Simulation summary

| formula | symmetry | functional | remark | net moment per formula unit [μB] |
|---|---|---|---|---|
| Bi2 Cl1 Dy1 O4 | P4/mmm | r²SCAN | 4f moments left out | 0.00 |
| yttrium selenide (Y3Se) | P-6m2 | r²SCAN+rVV10 | - | 0.00 |
| Rb3La2PuO6 | C2/m | r²SCAN+U | - | 0.00 |
| iron tetrafluoride (FeF4) | C2/c | r²SCAN+U | - | 0.00 |
| tellurium trioxide (TeO3) | R-3c | r²SCAN | - | 0.00 |
| alpha-Al4SiC4 | - | r²SCAN | - | 0.00 |
| SrRuPF | P4/nmm | r²SCAN+rVV10 | - | 0.00 |
| V3Pd5 intermetallic | Pbam | r²SCAN | - | 0.00 |
| nickel phosphide (NiP8) | I-4 | r²SCAN | - | 0.00 |
| titanium tantalum sulfide (TiTa4S10) | R3m | r²SCAN+rVV10 | - | 2.68 |
| indium oxyhydroxide (InO(OH)) | P2_13 | r²SCAN+rVV10 | - | 0.00 |
| iron vanadium oxide (Fe4V3O12) | P1 | r²SCAN+U | - | 17.00 |
| iron nickel boride (Fe3NiB2) | Fmm2 | HSE | - | 8.30 |
| Al4 As1 Ba4 Si3 | P-6m2 | r²SCAN+rVV10 | - | 0.00 |
| CrFe2 intermetallic | P-3m1 | r²SCAN | - | 4.06 |
| copper oxide (Cu11O3) | Cmme | r²SCAN | - | 0.00 |